Computed values

PET-OMat-S (machine-learned potential) predicts that Mg2GeSiAs4 (No. 82) has a volume of 25 Å^3/atom. r2SCAN gives the lutetium manganese silicide Lu3Mn2Si3 (No. 63) a volume of 18 Å^3/atom. r2SCAN gives AuHf4GeN2 (No. 187) a volume of 16 Å^3/atom. rev-vdW-DF2 gives Ga3InTe2Se2 (No. 8) a volume of 29 Å^3/atom.